Computed values

AM05+U predicts that O3-sodium cobalt oxide (under biaxial strain of +2% in the (0001) plane) has a volume per atom of 10 Å^3/atom.
GGA-PBEsol predicts that the (100) surface of CuMoRh2 (space group No. 139) (5.8 Å thin film) has a surface energy per unit area of 2.9 J/m2.
r²SCAN gives BaHfPt (space group No. 129) an electronic density of states N(E_F) with SO coupling of 1.02 per eV per atom.
HSE predicts that F substituting for O in CdGeTeO6 (space group P312) (1 in 18) has a calculated maximum bandgap in the neighbourhood of the Fermi energy of 2.535 eV and a calculated HOMO-LUMO energy gap ΔE_HL of 0.000 eV.